DFT results

crystal & symmetry & case & theory & Θ_D (elastic) [K] & measured \\
\hline
Zn2SO & P-4m2 & - & GGA-PBEsol & 361.3 & - \\
HfMoSi & P3m1 & - & r²SCAN & 272.2 & - \\
B3N2As & I-4m2 & - & GGA-PBEsol & 1133 & - \\
CaPd intermetallic & Pm-3m & in the unit cell of CaCd & r²SCAN & 171.7 & - \\
platinum & - & - & r²SCAN & 217.2 & Debye temperature = 225 K (average value) \\
MoCoNiCu intermetallic & I-4m2 & - & GGA-PBEsol & 446.8 & - \\
rubidium silver bromide Rb3AgBr4 & Pm-3m & - & PET-OMAD-S (machine-learned potential) & 146.3 & - \\
α-molybdenum diboride & P6/mmm & - & GGA-PBEsol & 758.8 & MoB2 (phase not stated): Debye temperature = 534 K (calorimetric, low temperature, acoustic modes only convention, low-temperature heat capacity) \\
fcc technetium & - & - & r²SCAN & 490.3 & Tc (A3, P63/mmc): Debye temperature = 411 K \\
TaWN & P3m1 & - & r²SCAN & 242.0 & - \\
AlB2-type niobium diboride & - & - & GGA-PBEsol & 869.4 & Debye temperature = 720 K (300 K) \\
YS & Fm-3m & on the lattice of YSe & r²SCAN & 321.1 & unstrained YS (Fm-3m): Debye temperature = 358 K (single crystal, calorimetric, low-temperature specific heat) \\